Calculated properties

NaFe(SO4)F·2H2O (P21/m) by r2SCAN+U -> average volume per atom 10.0 A^3/atom
CaSi2O5 (P-1) by r2SCAN shifted to the HSE06 gap -> long-wavelength refractive index 1.71, ε∞ 2.93, n at 589 nm 1.72, birefringence Δn at long wavelengths 0.034, optical birefringence at 589 nm 0.035, Abbe value 78
Ti5Co3 (P4/mmm) by r2SCAN -> average volume per atom 14.2 A^3/atom
Sc2CuAl (Amm2) by r2SCAN -> Sc 3d orbital occupancy per atom 1.8, scandium 3d band centre (filled states only, Fermi level at zero) -1.43 eV, Cu 3d orbital occupancy per atom 9.7, copper 3d band centre (filled states only, Fermi level at zero) -3.24 eV, Al 3p orbital occupancy per atom 2.8, aluminum 3p band centre (filled states only, Fermi level at zero) -2.13 eV
Sr3Ge2B6O16 (P-1), beryllium on the boron site, site multiplicity 2, Wyckoff letter i, coordinates 0.27, 0.74, 0.3 by r2SCAN with HSE06 band edges (remark: further charges may be stable) -> emission FWHM at 300 K for electron capture in charge state 0 0.88 eV
ReTe2Cl12 (P-1) by r2SCAN+rVV10 -> mean Bader charge on rhenium atoms 1.84 e, mean Bader charge on tellurium atoms 1.87 e, mean Bader charge on chlorine atoms -0.46 e
ZnCr2TiO6 (R3) by r2SCAN+U -> bulk elastic modulus 213 GPa
Ta2VSe6 (C2/m) by r2SCAN+rVV10 -> density ρ 7.14 g/cc